Simulation summary

With PBEsol, we obtain for rhombohedral Zr3PS4 in R-3m a net moment of 0.00 μB/formula unit.
Calculations on orthorhombic CoKB3O6 in C222_1 with r2SCAN yield a net moment of 0.00 μB/formula unit.
Calculations on orthorhombic Co2Pd in Immm with PBE (remark: another spin order may be lower) yield a net moment of 3.79 μB/formula unit.
With r2SCAN, we obtain for PaPtGa in P-62m (remark: the magnetic order is undecided) a net moment of 0.84 μB/formula unit.
With r2SCAN+rVV10, we obtain for K3CuO2 in I4/mmm a net moment of 0.00 μB/formula unit.
With r2SCAN, we obtain for Sr4MoMn3O12 in P4/mmm (remark: another spin order may be lower) a net moment of 11.0 μB/formula unit.
Calculations on AlMn2B2 MAB phase with HISS (remark: other calculations of this phase find no net moment) yield a net moment of 1.75 μB/formula unit.
With HSE06, we obtain for PrAuAl in Pnma (remark: other calculations of this phase find no net moment) a net moment of 2.33 μB/formula unit.
With PBE, we obtain for BaZnB2O5 in C2 a net moment of 0.00 μB/formula unit.
Calculations on rhombohedral Li8ON2 in R-3m with HSE06 yield a net moment of 0.00 μB/formula unit.
With rVV10+SOC, we obtain for VSe2 in R-3m a net moment of 0.76 μB/formula unit.
With r2SCAN, we obtain for trigonal BaN2 in P3_121 a net moment of 0.00 μB/formula unit.
Calculations on cubic CrCuK2F6 in Fm-3m with r2SCAN+U yield a net moment of 0.00 μB/formula unit.
With r2SCAN, we obtain for tetragonal Zn3MgSe4 in I-42m a net moment of 0.00 μB/formula unit.
Calculations on diaboleite (H4Pb2CuO4Cl2) with PBEsol (remark: other calculations of this phase find no net moment) yield a net moment of 1.00 μB/formula unit.
With r2SCAN, we obtain for orthorhombic In5Cu2O4Cl4 in Pmmn a net moment of 0.00 μB/formula unit.